First-principles data

Task: estimate the r²SCAN result for GaPd$_5$As (P4/mmm, #123).
Answer: bare plasma frequency ω$_{pl}$ 3.08 eV, root mean square (RMS) electron velocity on the Fermi surface 6.81 ×10⁵ m/s, bulk resistivity × electron mean free path 37.5 ×10⁻¹⁶ Ω m², min. plasma freq. 2.95 eV, ω$_p$,max 3.32 eV and figure of merit ρλ along the optimal transport axis 31.5 ×10⁻¹⁶ Ω m²

Task: estimate the GGA-PBEsol result for Mo$_6$Ta$_5$Nb (Immm, #71).
Answer: density of states within about 0.4 eV of the Fermi energy 0.714 states/eV per atom

Task: estimate the r²SCAN result for Y$_8$CN$_3$S$_4$ (R$\bar{3}$m, #166).
Answer: elastic tensor component C$_{11}$ 228 GPa, elastic tensor component C$_{12}$ 67.6 GPa, elastic tensor component C$_{13}$ 72.9 GPa, elastic tensor component C$_{33}$ 216 GPa, elastic tensor component C$_{44}$ 96.4 GPa and elastic tensor component C$_{14}$ -16.9 GPa

Q: What does HSE06 with spin–orbit coupling give for Au$_3$Rb$_3$Sb$_2$ (R$\bar{3}$m, #166)?
A: The undoped Seebeck coefficient at 900 K is -349 uV/K.